Calculated properties

Lu2Sc2Ag3Al in P-4m2, #115 was studied in DFT-PBEsol, where its total spin moment per formula unit equals 0.00 μB.
Co4PtNi in P-6m2, #187 was studied in HSEsol (remark: another spin order may be lower), where its total spin moment per formula unit equals 9.2 μB.
NaLiHfN2 in P3m1, #156 was studied in DFT (r2SCAN), where its total spin moment per formula unit equals 0.00 μB.
Ca2Sn3O8 in C2/m, #12 was studied in DFT (r2SCAN), where its total spin moment per formula unit equals 0.00 μB.
Within DFT (r2SCAN), Ti5Ge3 in P63/mcm, #193 is found to have a total spin moment per formula unit of 0.00 μB.
Within r²SCAN+rVV10, Sc5AsS4 in Immm, #71 is found to have a total spin moment per formula unit of 0.00 μB.
Within vdW-DF-cx, PtMnSb in I-4m2, #119 (remark: not the ground state) is found to have a total spin moment per formula unit of 0.00 μB.
VSn2S5Se in P3m1, #156 was studied in r²SCAN+rVV10 (remark: another spin order may be lower), where its total spin moment per formula unit equals 1.03 μB.
YVGe3 in P63/mmc, #194 was studied in DFT-PBE, where its total spin moment per formula unit equals 0.00 μB.
Gd2Ni7 in R-3m, #166 was studied in DFT (r2SCAN), where its total spin moment per formula unit equals 12.5 μB.
Within DFT (r2SCAN), Rh4Au2Ni5 in P-1, #2 (remark: another spin order may be lower) is found to have a total spin moment per formula unit of 7.33 μB.
LuMn2Ge2 in Fmmm, #69 was studied in hybrid DFT (HSE06) (remark: another spin order may be lower), where its total spin moment per formula unit equals 7.91 μB.
VGa3 in Pm-3n was studied in DFT-PBE (remark: not the ground state), where its total spin moment per formula unit equals 1.35 μB.
Within r²SCAN+rVV10, K2SnI6 in Fm-3m, #225 is found to have a total spin moment per formula unit of 0.00 μB.
Within DFT (r2SCAN), CuPSe in Pnma is found to have a total spin moment per formula unit of 0.00 μB.
Within r²SCAN+rVV10, TlScZrSe5 in Cmcm, #63 is found to have a total spin moment per formula unit of 0.00 μB.
C12H20Ca2CuN6O22 in P-1 was studied in r²SCAN+U+rVV10, where its total spin moment per formula unit equals 1.00 μB.
K2TiGeSi2O9 in P21/m, #11 was studied in r²SCAN+U, where its total spin moment per formula unit equals 0.00 μB.
ZnBeS2 in P-4m2, #115 was studied in r²SCAN+rVV10, where its total spin moment per formula unit equals 0.00 μB.
NiThO3 in Pnma was studied in r²SCAN+U, where its total spin moment per formula unit equals 0.00 μB.
MgCr2F10 in C2, #5 was studied in PBE+U, where its total spin moment per formula unit equals 0.00 μB.
Within DFT (r2SCAN), TiZnAl2 in P4/mmm, #123 is found to have a total spin moment per formula unit of 0.00 μB.
Within DFT (r2SCAN), dolomite-type barium titanium borate is found to have a total spin moment per formula unit of 0.00 μB.
Within r²SCAN+rVV10, CaSiH in P-3m1 is found to have a total spin moment per formula unit of 0.00 μB.